| compound | symmetry | theory | remark | result |
|---|---|---|---|---|
| Sc₂Sn₂O₅ | Pc | r²SCAN+rVV10 | - | unit cell volume (72 atoms) 1054 Å³ |
| Pb₄Se₃S | Pm3̄m | DFT-PBEsol | - | unit cell volume 221.2 Å³; number of formula units Z 1 |
| Hf2TaMoSi2 | Pmc21 | SevenNet-l3i5 (machine-learned potential) | - | unit cell volume 205.3 Å³; number of atoms in the cell 12; volume per atom 17.11 Å³ |
| Cr₂Au₅Si | Pbam | DFT-r2SCAN | not the ground state | unit cell volume (Z = 2) 267.2 Å³ |
| WGeSi | I4mm | DFT (LDA) | - | unit cell volume 83.31 Å³; number of atoms in the cell 6 |
| In₅Si₂ | P3̄m1 | DFT-r2SCAN | - | unit cell volume (Z = 1) 186.1 Å³ |
| FrTlI₂ | R3̄m | DFT-r2SCAN | - | unit cell volume (hexagonal axes) 628.3 Å³; number of formula units Z 3 |
| monoclinic hafnium(IV) oxide | P2₁/c | r²SCAN0 | - | unit cell volume 136.9 Å³; number of atoms in the cell 12 |
| Ba₂SiP₄ | I4̄2d | LAK | - | unit cell volume 749.6 Å³; number of formula units Z 4; volume per atom 26.77 Å³ |
| Co3AsP | Amm2 | r²SCAN+rVV10 | - | unit cell volume (20 atoms) 249.4 Å³ |
| PbNb₆O₁₆ | Amm2 | DFT-r2SCAN | - | unit cell volume (46 atoms) 598.0 Å³ |
| cubic strontium titanium trioxide | Pm3̄m | DFT-PBEsol | - | unit cell volume 59.13 Å³; number of atoms in the cell 5 |